DFT results

DFT (r2SCAN) run on VCo2Ni5 (Fmm2) finished: bulk resistivity times mean free path along the axis where the product is largest = 14.7 ×10⁻¹⁶ Ω m², degree of spin polarization of the current = 11 %
r2SCAN with HSE06 band edges run on GaAlO3 (R32), Pm on Ga's site, in the growth that favours it most (remark: further charges may be stable) finished: E_form at the VBM (q = +2) = 2.42 eV, E_form at the VBM (q = +1) = 1.85 eV, E_form at the VBM (q = 0) = 2.94 eV
DFT (r2SCAN) run on niobium molybdenum boride (NbMo3B4) (Amm2, orthorhombic) finished: calculated band gap Eg = 0.00 eV
hybrid DFT (HSE06) run on strontium rhodium tantalum oxide (Sr2RhTaO6) (I4/m, tetragonal), Rh-on-Sr antisite defect finished: transition level ε(+/0) measured from the VBM = 0.92 eV, transition level ε(+/0) measured down from the CBM = 2.10 eV